compound  space group  method  result
SrPt₂Al₂  I4/mmm, No. 139  DFT-r2SCAN  unit-cell volume 198.3 Å³; number of formula units Z 2
MgHgSi₂As₃P  P1, No. 1  HISS  unit-cell volume (8 atoms) 180.8 Å³; volume per atom 22.60 Å³
Ba₄BiS₂  Cmcm, No. 63  r2SCAN+rVV10  unit-cell volume 1089 Å³; number of atoms in the cell 28
Gd2ScCu  I4/mmm  DFT-PBE  unit-cell volume 197.2 Å³; number of atoms in the cell 8
Au₆AgSn₈  R3̄, No. 148  PET-OMat-S (machine-learned potential)  unit-cell volume (hexagonal axes, Z = 3) 1115 Å³
rock-salt lanthanum monotelluride  Fm3̄m, No. 225  PBE+D3  unit-cell volume (Z = 4) 262.5 Å³; volume per atom 32.81 Å³
SrZrN₂  Imma, No. 74  DFT-r2SCAN  unit-cell volume 467.1 Å³; number of atoms in the cell 32
InAl₃N₄  P3m1, No. 156  SevenNet-0 (machine-learned potential)  unit-cell volume 191.0 Å³; number of atoms in the cell 16
cubic rubidium hexabromostannate(IV)  -  PET-OMat-S (machine-learned potential)  unit-cell volume (Z = 4) 1342 Å³
Ir₃Ga₂B  Pmm2, No. 25  PET-OMat-S (machine-learned potential)  unit-cell volume (6 atoms) 81.25 Å³
Fe2CoNi2  R-3m  PET-OMat-S (machine-learned potential)  unit-cell volume (hexagonal axes, Z = 3) 167.1 Å³
ZnIn₂SiO₆  P6̄m2, No. 187  MACE-MPA-0 (machine-learned potential)  unit-cell volume 122.1 Å³; number of atoms in the cell 10; volume per atom 12.21 Å³
half-Heusler ScRhTe  -  DFT (LDA)  unit-cell volume (Z = 4) 235.4 Å³
Zn₂Si  Fm3̄m, No. 225  r2SCAN+D3(BJ)  unit-cell volume 194.9 Å³; number of formula units Z 4
Hg₃Ga₃SbAs₂Te₃  Cm, No. 8  MACE-MPA-0 (machine-learned potential)  unit-cell volume 744.2 Å³; number of formula units Z 2; volume per atom 31.01 Å³
CrN (chromium(III) nitride)  Cmcm, No. 63  DFT-r2SCAN  unit-cell volume 70.72 Å³; number of formula units Z 4; volume per atom 8.840 Å³
TcAl₁₅C₈  P3m1, No. 156  DFT-r2SCAN  unit-cell volume 313.4 Å³; number of atoms in the cell 24
TiW₈  I4/mmm, No. 139  DFT-r2SCAN  unit-cell volume 285.5 Å³; number of formula units Z 2
In₂GaAlAs₄  Fmm2, No. 42  PET-OMat-S (machine-learned potential)  unit-cell volume 1694 Å³; number of atoms in the cell 64; volume per atom 26.47 Å³
Sr3Ag2Cd2P4  P-3m1  DFT-r2SCAN  unit-cell volume (Z = 1) 260.0 Å³; volume per atom 23.64 Å³
AuGe₂BO₆  P1̄, No. 2  DFT-r2SCAN  unit-cell volume (60 atoms) 669.0 Å³
β-Si3N4  P63/m  PET-MAD-S 1.6+D3(BJ) (machine-learned potential)  unit-cell volume 144.4 Å³; number of formula units Z 2; volume per atom 10.31 Å³
InAl₃P₄  P2₁, No. 4  r2SCANh  unit-cell volume 345.8 Å³; number of atoms in the cell 16; volume per atom 21.61 Å³
MoRu2Ni  P4/mmm  DFT-r2SCAN  unit-cell volume (4 atoms) 52.89 Å³; volume per atom 13.22 Å³
Sr2Cr3O8  P-1  r2SCAN+U  unit-cell volume (13 atoms) 165.0 Å³
Pt₂MoO₇  C2, No. 5  DFT-r2SCAN  unit-cell volume (Z = 4) 439.6 Å³
BiSbS₃  C2, No. 5  DFT-PBE  unit-cell volume 577.3 Å³; number of formula units Z 4
Ta3Si5Ge  C2  MACE-MPA-0 (machine-learned potential)  unit-cell volume 264.7 Å³; number of formula units Z 2
RbPrSe₂  R3̄m, No. 166  DFT-PBE  unit-cell volume (hexagonal axes) 406.2 Å³; number of atoms in the cell 12; volume per atom 33.85 Å³
Y₃AlN₄  R3̄m, No. 166  PET-MAD-S 1.6 (machine-learned potential)  unit-cell volume (hexagonal axes, Z = 3) 313.6 Å³
NaH₃Se₂O₆ (sodium trihydrogen selenite)  P2₁/c, No. 14  DFT-PBEsol  unit-cell volume (Z = 2) 282.0 Å³
Ga₃PAsSb  Imm2, No. 44  DFT-PBE  unit-cell volume (12 atoms) 298.7 Å³